Simulation summary

compound  symmetry  case  theory  result
vanadia  P4/nmm  -  r2SCAN+U+rVV10  shear modulus 34 GPa; Young's modulus 87 GPa
hafnium titanate  Cmmm  p-type conduction  HSE06 with spin–orbit coupling  Seebeck coefficient at 900 K (doping 1e+18 per cm³) 722 μV/K; Seebeck coefficient at 900 K (doping 1e+19 per cm³) 523 μV/K; Seebeck coefficient at 900 K (doping 1e+20 per cm³) 327 μV/K; Seebeck coefficient at 900 K (doping 1e+21 per cm³) 152 μV/K
AlSb<sub>0.745</sub>As<sub>0.255</sub>  F-43m  randomly mixed alloy  r2SCAN+rVV10  mixing energy 19.9 meV/atom; interaction parameter 0.210 eV per shared site; density 4.15 g/cm³; volume above Vegard's law -0.2 %
Np<sub>2</sub>CdCs<sub>2</sub>S<sub>6</sub>  C2/m  -  r2SCAN+rVV10  distance to the next valence band of its spin 0.00 eV
InLaGe  Cmcm  -  r2SCAN meta-GGA  mean interband ε2 from 800 to 2500 nm 36
tantalum(V) chloride  C2/m  -  r2SCAN+rVV10  cohesive energy with spin-orbit coupling 4.03 eV/atom
Bi<sub>2</sub>Sc<sub>3</sub>S  Immm  -  DFT (PBEsol)  formation energy -1.08 eV/atom
Zn<sub>6</sub>TiHf  P4/mmm  -  r2SCAN meta-GGA  sizes of spin moments (with spin-orbit coupling, Ti) 0.67 μB
MgAu(111) on an YSF(0001) substrate  -  -  r2SCAN+rVV10  shortest distance across 1.93 Å; interface dipole -0.604 eV
PaLa<sub>2</sub>Cs<sub>3</sub>Se<sub>6</sub>  C2/m  -  r2SCAN+rVV10  states at Fermi level with spin-orbit coupling 0.56 per eV per atom
Hf3ZrN  Cm  -  r2SCAN meta-GGA  states at Fermi level with spin-orbit coupling 0.31 per eV per atom; cohesive energy with spin-orbit coupling 6.50 eV/atom
TaReO6  P1  -  r2SCAN+rVV10  volume 13.9 Å³/atom